Simulation summary

With r²SCAN, we obtain for intermetallic Ti4Mn3Al in P4/mmm a 3d-projected electron count per Ti site in the occupied bands of 3.0, an E_F-referenced center of mass of the occupied Ti 3d partial DOS of -1.80 eV, a 3d-projected electron count per Mn site in the occupied bands of 5.9, an E_F-referenced center of mass of the occupied Mn 3d partial DOS of -1.76 eV, a 3p-projected electron count per Al site in the occupied bands of 2.6 and an E_F-referenced center of mass of the occupied Al 3p partial DOS of -2.88 eV.